First-principles data

crystal & symmetry & functional & result \\
\hline
Ba2As2Se5 & P21 & r²SCAN+rVV10 & unit-cell volume (Z = 4) 1049 Å³ \\
NiLi3 & P4/mmm & PET-OMat-S (machine-learned potential) & cell volume (Z = 1) 57.76 Å³ \\